DFT results

Crystal; Symmetry; Theory; Result
Ca2 O7 V2; P-1, No. 2; DFT (r2SCAN); "lowest zone-center optical phonon frequency (negative if imaginary) 62.78 cm⁻¹; one-third of the trace of the high-frequency dielectric tensor 3.774; polarization-averaged long-wavelength refractive index 1.943"
As1 Ba4 Bi1 O1; I4mm, No. 107; DFT (r2SCAN); electronic part of the relative permittivity at the r²SCAN level 8.12